First-principles data

| compound | space group | theory | unit cell volume [Å³] | number of atoms in the cell |
|---|---|---|---|---|
| Ir3NiSi2 | P-3m1 | r2SCAN | 76.98 | 6 |